Calculated properties

compound  theory  sliding energy barrier [meV/Å²]  sliding energy barrier (higher value if there are two interlayer gaps) [meV/Å²]
4Ha-TaSe2  r2SCAN+rVV10  1.55  1.61